First-principles data

According to r²SCAN, orthorhombic CoInSn (Fddd, No. 70) has an average volume of cobalt atoms by Bader partitioning of 14.1 Å^3, an average volume of indium atoms by Bader partitioning of 19.4 Å^3 and an average volume of tin atoms by Bader partitioning of 21.4 Å^3.

According to r²SCAN+rVV10, tetragonal AuInSe$_2$ (P4$_2$/m, No. 84) has a K/G of 2.61, a compressional wave velocity of 1.95 km s⁻¹, a transverse sound velocity of 0.98 km s⁻¹, an average speed of sound of 1.10 km s⁻¹, a θ$_{Debye}$ of 105 K and a minimum lattice thermal conductivity κ$_{min}$ of 0.22 W/m-K.

According to r²SCAN+rVV10 with HSE06 band edges, a Mo(110)/La$_2$O$_3$(0001) stack has a Φ$_{Bn}$ of 1.07 eV.

According to HSE, monoclinic MgPtAu$_4$ (C2/c, No. 15) has a calculated VBM–CBM gap of 0.0 eV.